Within r²SCAN+rVV10, C22H24Er2O16 (space group P-1) (remark: 4f levels left out) is found to have an energy above the convex hull of 113 meV atom⁻¹ and a volumetric mass density of 2.41 g/cc. the Si/Si0.5625Ge0.40625Sn0.03125 interface, strained to Si0.25Ge0.75 (001) was studied in HSE06+SOC, where its conduction-band offset (Si0.5625Ge0.40625Sn0.03125 minus Si) equals 0.412 eV, its valence-band offset (Si minus Si0.5625Ge0.40625Sn0.03125) equals -0.218 eV, its theoretical band gap of Si equals 0.627 eV and its theoretical band gap of Si0.5625Ge0.40625Sn0.03125 equals 0.822 eV. V2In (space group I4/mmm) was studied in HSE06, where its lowest zone-center optical phonon frequency (negative if imaginary) equals 163.9 cm-1. CaFe2Si2 (space group I4/mmm) was studied in PBEsol, where its lowest zone-center optical phonon frequency (negative if imaginary) equals 192.5 cm-1.